Calculated properties

Q: What does r²SCAN + spin-orbit coupling give for orthorhombic Na₂GaVF₈ [Cmmm]?
A: The spin magnetisation is 0.15 T.

Q: What does r²SCAN + spin-orbit coupling give for rhombohedral Fe₃Co₂ [R3̄m]?
A: The spin magnetisation is 2.44 T.
Experimentally, Co0.4Fe0.6 (alloy) has a saturation magnetisation of 2.43 T (film, electrodeposited with boron reducer, annealed at 200 C).